Calculations on BeK4P2 (space group R-3m) with r2SCAN + SOC yield a undoped Seebeck coefficient with scattering by density of states (900 K) of -832 μV/K.